Computed values

With r2SCAN, we obtain for Li₂Al₂Se₃S (C2) an average volume per atom of 22 Å³/atom.

With r2SCAN, we obtain for Ca2PdZn3 (R-3m) an unsigned quadrupole coupling constant (QCC) of Zn of 6.02 MHz and a highest ν_NQR(Zn) of 1.80 MHz.

Calculations on AgV₂F₁₂ (P-1) with r2SCAN+rVV10 yield a closest V–F contact distance of 1.71 Å and a closest Ag–F contact distance of 2.09 Å.

With RPA+ on HSE06's orbitals, we obtain for Zn migration by the interstitial mechanism in GaAs (zinc-blende, charge 0) (remark: The program warned of gap_may_close) a ΔEm for three-dimensional migration of 1.27 eV.

With r2SCAN+rVV10, we obtain for SrZrSb2 (R3m) a bulk resistivity times mean free path along the axis where the product is largest of 62.9 ×10⁻¹⁶ Ω m².

With r2SCAN, we obtain for MnCu₂Au₂ (C2/m) an average atomic basin volume of manganese from Bader analysis of 11.0 Å³, an average atomic basin volume of copper from Bader analysis of 12.1 Å³ and an average atomic basin volume of gold from Bader analysis of 19.0 Å³.

Calculations on Ga2Al5 (R-3m) with r2SCAN yield an absorptive part of the interband relative permittivity at 3 eV of 1.5 and an absorptive part of the interband relative permittivity at 5 eV of 0.32.

Calculations on In3AsS3 (Cm) with r2SCAN+SOC yield a magnitude of the valence-band spin splitting of 2 meV, a spin splitting of the conduction band of 0.00 meV and a conduction-band spin-splitting constant α of 0.08 eV Å.

Calculations on La₅Sn₂O₁₂ (C2/m) with r2SCAN yield a bulk elastic modulus of 133 GPa.

Calculations on the V(B) defect in Ba₃(BO₃)P (P6₃/mmc) (Δμ at the growth limit of lowest defect ΔHf) with r2SCAN with HSE06 band edges (remark: further charges may be stable) yield a formation energy E_f of the defect with charge +1 for a Fermi level at the top of the valence band of 7.84 eV, a formation energy E_f of the defect with charge -1 for a Fermi level at the top of the valence band of 7.63 eV, a formation energy E_f of the defect with charge -2 for a Fermi level at the top of the valence band of 7.77 eV and a formation energy E_f of the defect with charge -3 for a Fermi level at the top of the valence band of 8.79 eV.

With HSE06, we obtain for the Li(Zn)–S(O) pair in wurtzite zinc oxide (P6₃mc) (remark: Li_Zn–S_O(+3) has rearranged away from the named sites; Li_Zn–S_O(+3) may not be converged) a metastable transition level ε(4+/3+) measured from the VBM of 0.18 eV, a metastable transition level ε(4+/3+) measured down from the CBM of 2.35 eV, a metastable transition level ε(3+/2+) measured from the VBM of 1.12 eV and a metastable transition level ε(3+/2+) measured down from the CBM of 1.41 eV.

Calculations on Be₂B₃C₂N₇(3-50) surface (P1) with r2SCAN+rVV10 (remark: may be polar) yield a surface energy of 3.0 J/m^2.

With r2SCAN+rVV10, we obtain for Y₂GeSe (I4₁/amd) an unscreened plasma frequency of 1.79 eV, an RMS Fermi velocity of 5.02 ×10⁵ m/s, a ρ0 × λ of 80.6 ×10⁻¹⁶ Ω m², a smallest principal plasma frequency of 1.75 eV, a Drude plasma energy (maximum over directions) of 1.88 eV and a ρλ product along the best axis of 73.8 ×10⁻¹⁶ Ω m².

With r2SCAN with HSE06 band edges, we obtain for the V(Li) defect in Li₅TlO₄ (P4₂/nmc) (4d position, fractional coordinates 0.25, 0.25, 0.15) (remark: further charges may be stable) a zero-phonon transition energy for electron capture by the q = 0 defect of 2.19 eV, a lattice relaxation energy for electron capture by the 0 charge state of 1.17 eV, a ⟨ħω⟩ (e⁻ capture, initial q = 0) of 57 meV, a S (Huang–Rhys, lower bound) for e⁻ capture at q = 0 of 20.7, a classical energy barrier to non-radiative electron capture by the defect in charge state 0 of 0.22 eV and a peak photon energy emitted if electron capture by the 0 charge state is radiative of 1.02 eV.

With PBEsol+DMFT, we obtain for FeSi₄ (Fmmm) a long-time d-shell moment in the paramagnet (maximum over sites) of 0.120 μB, a largest unscreened (instantaneous) d-shell local moment of 1.539 μB and a quasiparticle mass enhancement factor m*/mb of 1.116.

With r2SCAN+U+rVV10, we obtain for Mn₄(C₂O₄)(PO₄)₂·2H₂O (P2₁/c) an E_hull of 39 meV atom⁻¹ and a density of 2.98 g/cm3.

Calculations on Ca₂CuNiN₂ (Pmmm) with r2SCAN yield a bulk elastic modulus of 110 GPa.

With r2SCAN, we obtain for CaTa₂Al₄ (I4/mmm) a λ at the reflectance dip of 450 nm and a reflectance R(λ_dip) of 45 %.

Calculations on NaGdCu₆O₈ (Pm-3) with r2SCAN yield an electron band mass of 1.40 m0.

With r2SCAN, we obtain for SrAg₂O₂ (I4₁/amd) an average atomic basin volume of silver from Bader analysis of 19.2 Å³, an average atomic basin volume of strontium from Bader analysis of 17.1 Å³ and an average atomic basin volume of oxygen from Bader analysis of 14.0 Å³.

With r2SCAN+SOC, we obtain for K3NaHf2S6 (C2/m) a band gap Eg including spin-orbit coupling (r2SCAN) of 2.59 eV.

Calculations on electrons in ZnCN2 (I-42d) with r2SCAN+SOC yield a Seebeck coefficient at 300 K and a carrier concentration of 1e+18 cm⁻³ of -460 uV/K, a Seebeck coefficient at 300 K and a carrier concentration of 1e+19 cm⁻³ of -266 uV/K, a Seebeck coefficient at 300 K and a carrier concentration of 1e+20 cm⁻³ of -101 uV/K and a Seebeck coefficient at 300 K and a carrier concentration of 1e+21 cm⁻³ of -27 uV/K.

With r2SCAN, we obtain for Mo₂O₅ (molybdenum pentoxide) (I-4) (remark: the magnetic order is undecided) a magnetization M of 0.0 μ_B/atom.

Calculations on Fe9Ga7O24 (P1) with r2SCAN+U yield a magnetization M of 0.0 μ_B/atom.